DFT results

At the PBEsol+DMFT level, ScFeC2 (Amm2) shows a linear specific heat coefficient γ of 13.328 mJ/(mol K²).
At the r2SCAN level, B2 GdRh shows a hull distance of 0.0 meV per atom, a cohesive energy E_c of 5.51 eV per atom, a N(E_F) of 0.41 per eV per atom, a band-structure Sommerfeld coefficient γ_band of 1.92 mJ/(mol K²) and a volumetric mass density of 10.55 g/cm^3.